Crystal & Symmetry & System & Theory & QP gap E$_g$ from r2SCAN-based G0W0 [eV] & Smallest same-spin direct gap from G0W0 on top of r²SCAN [eV] & CBM exchange splitting ΔE$_{ex}$ (G₀W₀/r²SCAN) [eV] & Valence band edge spin splitting (G0W0 on r2SCAN) [eV] \\
\hline
BaMnTeO$_6$ & P312 & start: r²SCAN & G₀W₀@r²SCAN & 4.30 & 4.36 & 0.00 & 0.00 \\